With r2SCAN+U+rVV10, we obtain for V<sub>3</sub>O<sub>5</sub>(OH) in Cm, #8 a cell volume V (20 atoms) of 192.0 Å³.
With r2SCAN+rVV10, we obtain for Lu<sub>2</sub>Bi<sub>2</sub>Hf<sub>3</sub>S<sub>12</sub> in C2/m, #12 a cell volume V (38 atoms) of 954.6 Å³.